First-principles data

According to r²SCAN, Ir3MgSr2Sb4 (P-4m2) has a computed SOC-corrected band gap of 0.00 eV.
At the r²SCAN level, TaNb2W2 (Cmcm) shows a bulk modulus B of 230 GPa.